DFT results

Q: What does PBEsol give for Al3Ga5P2Sb6 [Pm]?
A: The volume of the unit cell is 425.6 Å³ and the number of atoms in the cell is 16.

Q: What does PET-MAD-S 1.6 (machine-learned potential) give for GeO2 (germanium dioxide) [Pna21]?
A: The volume of the unit cell is 184.7 Å³ and the number of formula units Z is 4.

Q: What does r2SCAN give for Ba2ZnSeO6 [Fm-3m]?
A: The volume of the unit cell is 507.9 Å³, the number of atoms in the cell is 40 and the volume per atom is 12.70 Å³.

Task: estimate the r2SCAN result for MnCo6Al5 [Cmmm].
Answer: volume of the unit cell (24 atoms) 274.3 Å³ and volume per atom 11.43 Å³

Task: estimate the PBE result for TaNb2Mn3B3 [Pmma].
Answer: volume of the unit cell (18 atoms) 201.8 Å³

Task: estimate the PBE+U result for TmGdMnB2 [Pnma].
Answer: volume of the unit cell (20 atoms) 346.2 Å³ and volume per atom 17.31 Å³

Task: estimate the r²SCAN+rVV10 result for CuAlBr4 [Pnma].
Answer: volume of the unit cell 671.8 Å³, number of formula units Z 4 and volume per atom 27.99 Å³

Q: What does r2SCAN give for NaBiSe2 [R-3m]?
A: The volume of the unit cell (hexagonal axes) is 323.2 Å³ and the number of atoms in the cell is 12.